First-principles data

MgY2SiO6 (I4/m); DFT-r2SCAN; volume of the conventional unit cell (20 atoms) 203.2 Å³
MoRhP (Pnma); DFT-r2SCAN; volume of the conventional unit cell 162.6 Å³; number of atoms in the cell 12; volume per atom 13.55 Å³
Cu3PTe4 (I-42m); r2SCAN+rVV10; volume of the conventional unit cell (Z = 2) 403.4 Å³; volume per atom 25.21 Å³
CuInGe (F-43m); DFT-r2SCAN; volume of the conventional unit cell (Z = 4) 238.4 Å³
Bi2O(SeO3)Se (C2/m); r2SCAN+rVV10; volume of the conventional unit cell (Z = 4) 603.5 Å³; volume per atom 18.86 Å³
WAl15Sb12As4 (R3m); r2SCAN+rVV10; volume of the conventional unit cell (hexagonal axes) 2642 Å³; number of atoms in the cell 96; volume per atom 27.52 Å³
GaSb (I-4m2); DFT (LDA); volume of the conventional unit cell (4 atoms) 88.75 Å³
MgCd2S2Se (P3m1); DFT-PBEsol; volume of the conventional unit cell 150.7 Å³; number of atoms in the cell 6; volume per atom 25.11 Å³
D03 triiron silicide; revPBE; volume of the conventional unit cell (16 atoms) 178.9 Å³
Er2SiO4Se (Pbcm); DFT-r2SCAN; volume of the conventional unit cell (Z = 4) 436.2 Å³
Hf2ZrNb2N5 (Immm); SevenNet-0 (machine-learned potential); volume of the conventional unit cell 233.1 Å³; number of atoms in the cell 20
PdNi3GeSi3 (Pm); DFT-PBEsol; volume of the conventional unit cell (Z = 1) 102.8 Å³
Rb2AuCuO4 (Amm2); SevenNet-0 (machine-learned potential); volume of the conventional unit cell (16 atoms) 343.0 Å³
rocksalt gallium telluride (Fm-3m); DFT-r2SCAN; volume of the conventional unit cell (8 atoms) 200.4 Å³
La2Co3 (Cmce); PET-OMat-S (machine-learned potential); volume of the conventional unit cell 381.1 Å³; number of atoms in the cell 20
ilmenite-type cadmium metagermanate; DFT-r2SCAN; volume of the conventional unit cell (hexagonal axes, 30 atoms) 339.6 Å³; volume per atom 11.32 Å³